{"compound": "Y2CuAu3Al4", "space_group": "P-4m2, No. 115", "method": "r2SCAN", "wavelength (dip in reflectance) [nm]": 400, "reflectance (dip in reflectance) [%]": 37}
{"compound": "Sr2Mg6Zn3", "space_group": "P-62m, No. 189", "method": "r2SCAN", "wavelength (dip in reflectance) [nm]": 460, "reflectance (dip in reflectance) [%]": 62}
{"compound": "Ba6Ag2Zn", "space_group": "Fmmm, No. 69", "method": "r2SCAN+rVV10", "wavelength (dip in reflectance) [nm]": 480, "reflectance (dip in reflectance) [%]": 37}
{"compound": "Ba2Ni2Cu", "space_group": "Immm, No. 71", "method": "r2SCAN", "wavelength (dip in reflectance) [nm]": 430, "reflectance (dip in reflectance) [%]": 48}
{"compound": "Sc6Ag5Au", "space_group": "Cmmm, No. 65", "method": "r2SCAN", "wavelength (dip in reflectance) [nm]": 530, "reflectance (dip in reflectance) [%]": 30}
{"compound": "Mg3Rh2PdIn3", "space_group": "P-62m, No. 189", "method": "r2SCAN", "wavelength (dip in reflectance) [nm]": 470, "reflectance (dip in reflectance) [%]": 42}
{"compound": "MgTiPdZn", "space_group": "F-43m, No. 216", "method": "r2SCAN", "wavelength (dip in reflectance) [nm]": 420, "reflectance (dip in reflectance) [%]": 35}
{"compound": "Sc6GaBi2", "space_group": "P-62m", "method": "r2SCAN", "wavelength (dip in reflectance) [nm]": 500, "reflectance (dip in reflectance) [%]": 37}
{"compound": "ScRh2Sn", "space_group": "P4/mmm, No. 123", "method": "r2SCAN", "wavelength (dip in reflectance) [nm]": 590, "reflectance (dip in reflectance) [%]": 46}
{"compound": "Ca2ZnAl", "space_group": "P4/mmm, No. 123", "method": "r2SCAN", "wavelength (dip in reflectance) [nm]": 610, "reflectance (dip in reflectance) [%]": 51}
{"compound": "La4GeBiS2", "space_group": "P2/m, No. 10", "method": "r2SCAN+rVV10", "wavelength (dip in reflectance) [nm]": 630, "reflectance (dip in reflectance) [%]": 29}
{"compound": "BaAu2SbAs", "space_group": "P2_1/m, No. 11", "method": "r2SCAN+rVV10", "wavelength (dip in reflectance) [nm]": 690, "reflectance (dip in reflectance) [%]": 39}